Calculated properties

DFT-r2SCAN run on Ho4RhIn [F-43m] finished: electrons outside the atoms per formula unit = 0.03
r2SCAN+rVV10 run on nickel phosphorus triselenide(001) slab [C2/m, No. 12], top layer 3 Se, then P, from the bulk band edges finished: surface electron affinity = 4.4 eV
DFT-HSE06 run on Na2Er2HfS6 [C2/m, No. 12] (remark: 4f levels left out) finished: calculated band gap = 2.9 eV
DFT-r2SCAN run on Ta2WRe4Al(001) slab [I4/mmm, No. 139] finished: surface energy = 3.7 J/m2
HSE06 + SOC run on elpasolite Cs2KYF6, holes in the valence band (remark: The holes are so heavy that they may hop rather than move in bands, which the calculation assumes) finished: Seebeck coefficient at 600 K (doping 1e+18 per cm³) = 926 μV/K, Seebeck coefficient at 600 K (doping 1e+19 per cm³) = 727 μV/K, Seebeck coefficient at 600 K (doping 1e+20 per cm³) = 529 μV/K, Seebeck coefficient at 600 K (doping 1e+21 per cm³) = 331 μV/K
r2SCAN+rVV10 run on NiCo2Se6 [C2/m] finished: states at the Fermi level = 0.42 per eV per atom
r2SCAN+rVV10 run on Rb2US2Cl4 [C2/m, No. 12] finished: energy above hull = 114 meV/atom, cohesive energy = 3.98 eV/atom, density = 3.95 g/cm³, formation energy with spin-orbit coupling = -1.876 eV/atom
DFT-r2SCAN run on NbMoB2 [Pmc21] finished: electrons per atom (filled shells, Nb 4d) = 4.1, band centre from the Fermi level (filled shells, Nb 4d) = -3.63 eV, electrons per atom (filled shells, Mo 4d) = 5.1, band centre from the Fermi level (filled shells, Mo 4d) = -3.52 eV, electrons per atom (filled shells, B 2p) = 2.5, band centre from the Fermi level (filled shells, B 2p) = -4.96 eV
DFT-HSE06 run on LiInSnF6 [P-31c, No. 163] finished: calculated least direct gap = 4.75 eV, calculated band gap with spin-orbit coupling = 4.40 eV, calculated least direct gap with spin-orbit coupling = 4.73 eV
DFT-r2SCAN run on CaTi4N6 [Cmcm] finished: shear modulus = 137 GPa, Young's modulus = 338 GPa, Poisson ratio = 0.24, density = 4.49 g/cm³, hydrostatic bulk modulus = 211 GPa, universal anisotropy index = 0.22
DFT-r2SCAN run on Ta2Ni3Ga [P6_3/mmc, No. 194] finished: plasma frequency = 3.11 eV, rms Fermi velocity = 2.18 ×10⁵ m/s, resistivity times mean free path = 13.0 ×10⁻¹⁶ Ω m², lowest plasma frequency = 2.99 eV, highest plasma frequency = 3.35 eV, resistivity times mean free path along best axis = 12.2 ×10⁻¹⁶ Ω m²
r2SCAN+rVV10 run on P42/mnm RuO2(110) on I-4 Ni3P(110) finished: work of separation = 1.66 J/m², shortest distance across = 1.67 Å, contact potential = 0.61 eV
DFT-r2SCAN run on GdOs2CP [Cmcm, No. 63] finished: mean phonon frequency (Gd) = 118 cm-1, mean phonon frequency (Os) = 139 cm-1, mean phonon frequency (C) = 609 cm-1, mean phonon frequency (P) = 320 cm-1
r2SCAN+U run on FeMoO4Cl [P4/nmm] finished: field gradient Vzz (O) = 4.55 ×10²¹ V/m², field gradient's asymmetry (O) = 0.30, quadrupole coupling size (O) = 2.82 MHz, highest NQR line (O) = 0.831 MHz, field gradient Vzz (Cl) = 12.4 ×10²¹ V/m², field gradient's asymmetry (Cl) = 0.00
DFT-r2SCAN run on YbSi2O2N2 [P1, No. 1] finished: electrons per atom (filled shells, O 2p) = 5.0, band centre from the valence band top (filled shells, O 2p) = -7.03 eV, electrons per atom (filled shells, N 2p) = 4.1, band centre from the valence band top (filled shells, N 2p) = -7.47 eV
r2SCAN+rVV10 run on GeSeS [P2_1/c, No. 14] finished: calculated band gap = 2.1 eV
DFT-r2SCAN run on Au4ZnAl2 [Pbam] finished: calculated band gap = 0.0 eV
DFT-r2SCAN run on lead(II) zirconate [Cm, No. 8] (remark: signs depend on the cell's orientation) finished: second-harmonic coefficient (d13) = -2.66 pm/V, second-harmonic coefficient (d32) = 2.51 pm/V, second-harmonic coefficient (d12) = -2.36 pm/V, second-harmonic coefficient (d33) = 1.16 pm/V, second-harmonic coefficient (d11) = -1.15 pm/V, second-harmonic coefficient (d31) = 0.91 pm/V
DFT-r2SCAN run on Y2Pt4P3 [I-4m2] finished: plasma frequency = 2.92 eV, rms Fermi velocity = 4.61 ×10⁵ m/s, resistivity times mean free path = 31.3 ×10⁻¹⁶ Ω m², lowest plasma frequency = 1.10 eV, highest plasma frequency = 3.49 eV, resistivity times mean free path along best axis = 22.1 ×10⁻¹⁶ Ω m²
DFT-r2SCAN run on PdPb [Pnma, No. 62] finished: density of states within about 0.4 eV of the Fermi level = 0.354 states/eV per atom
r2SCAN+rVV10 run on SnVS3 [Pnma, No. 62] (remark: metallic, and in good metals electrons carry most of the heat) finished: bulk over shear modulus = 1.79, longitudinal sound speed = 4.02 km/s, transverse sound speed = 2.27 km/s, mean sound speed = 2.53 km/s, Debye temperature = 277 K, minimum lattice thermal conductivity = 0.64 W/(m K)
DFT-r2SCAN run on Li2AgSn [Fm-3m, No. 225] finished: permittivity at 633 nm (ε1) = -2.1, permittivity at 633 nm (ε2) = 13
DFT-r2SCAN run on SrYAu2Ga2 [P-3m1, No. 164] finished: electrons per atom (filled shells, Ga 4p) = 2.7, band centre from the Fermi level (filled shells, Ga 4p) = -2.20 eV
DFT-r2SCAN run on CuAu2Zn6 [C2/m, No. 12] finished: shear modulus = 36.3 GPa, Young's modulus = 99.0 GPa, Poisson ratio = 0.36, density = 10.9 g/cm³, hydrostatic bulk modulus = 122 GPa, universal anisotropy index = 1.3
DFT-r2SCAN run on Mg6NiRh5 [Immm] finished: elastic constant (C44) = 79.8 GPa, elastic constant (C55) = 46.4 GPa, elastic constant (C66) = 79.6 GPa
SCAN+rVV10 run on Zr2PdAu [P4/mmm, No. 123] finished: density of states within about 0.4 eV of the Fermi level = 0.951 states/eV per atom
DFT-r2SCAN run on NZP-type calcium titanium phosphate, at 300 K finished: median speed (heat carriers) = 2.4 km/s
r2SCAN with HSE06 band edges run on HfSnO4 [Cmmm], interstitial O, in the growth that favours it most (remark: further charges may be stable) finished: formation energy with Fermi level at valence band top (charge 0) = 3.17 eV, formation energy with Fermi level at valence band top (charge -1) = 6.04 eV, formation energy with Fermi level at valence band top (charge -2) = 8.39 eV
DFT-r2SCAN run on Zr2Co2Ir2ZnAl [P-4m2, No. 115], Ir-193 Mossbauer data finished: isomer shift against Ir metal (Ir) = 1.05 mm/s
r2SCAN+rVV10 with HSE06 band edges run on Pbcm CaNb2O4(010) on P63/mmc WSe2(0001) finished: valence offset (film less substrate) = 1.18 eV, conduction offset (film less substrate) = 1.86 eV
DFT-r2SCAN run on Y4PtIn [F-43m] finished: electrons outside the atoms per formula unit = 0.13
DFT-r2SCAN run on MgTi2Ni2 [P4/mbm] finished: wavelength (dip in reflectance) = 410 nm, reflectance (dip in reflectance) = 48 %